Simulation summary

Ba₄NiAu (Pmc2₁) | PBEsol | total magnetic moment: 0.00 μB per formula unit
Al₄AsP₃ (Amm2) | r2SCAN+rVV10 | total magnetic moment: 0.00 μB per formula unit
TaGa₂Ge₂ (Pmma) | r²SCAN | total magnetic moment: 0.00 μB per formula unit
Pd₄GaAl₄ (R3̄m) | r²SCAN | total magnetic moment: 0.00 μB per formula unit
NbTa₃Co₇Cu (P3m1) | MGGAC (remark: another spin order may be lower) | total magnetic moment: 9.99 μB per formula unit
CuAlI₄ (I4̄) | r2SCAN+rVV10 | total magnetic moment: 0.00 μB per formula unit
Ca₂DyS₃ (P3̄m1) | WC (remark: another spin order may be lower) | total magnetic moment: 4.45 μB per formula unit
Pb₂Th₃O₈ (P4/mmm) | r²SCAN | total magnetic moment: 0.00 μB per formula unit
Pd₂SnBi (Pmmn) | r²SCAN | total magnetic moment: 0.00 μB per formula unit
Fe₂Co₃Ni₃ (P4̄m2) | LDA (remark: another spin order may be lower) | total magnetic moment: 11.35 μB per formula unit
Th2SeI2 (R-3m) | rev-vdW-DF2 | total magnetic moment: 0.00 μB per formula unit
Ba₃PtZn₂ (Pnma) | r²SCAN | total magnetic moment: 0.00 μB per formula unit